DFT results

crystal & symmetry & theory & remark & enthalpy of formation [eV/atom] \\
\hline
intermetallic Mg2PdIn8 & P4/mmm & r²SCAN & - & -0.16 \\
CrMnCu6 & P4/mmm & PET-OMat-S (machine-learned potential) & not the ground state & 0.16 \\
Na2CrMoO4 (sodium chromium molybdenum oxide) & P2/m & r2SCAN+U & - & -2.12 \\
Al2TiN3 & Cmmm & HSE & - & -1.37 \\
HfZrPdAg & P4mm & r²SCAN & - & -0.41 \\
α-NaSbS2 & - & r²SCAN & - & -0.81 \\
intermetallic Zr2TcTl & P4/mmm & r²SCAN & - & -0.32 \\
Y2Ir2ZnAl & Ibam & r²SCAN & - & -0.84 \\
HfTiSbP & P-3m1 & r²SCAN & - & -1.05 \\
Ce2Lu10Pt3Al2Sn7O42 & P-3m1 & r²SCAN & - & -2.73 \\
ScNi3Ge2 (scandium nickel germanide) & P63/mmc & r²SCAN & - & -0.54 \\
Be3HgTe4 (beryllium mercury telluride) & P-43m & GGA-PBEsol & - & -0.24 \\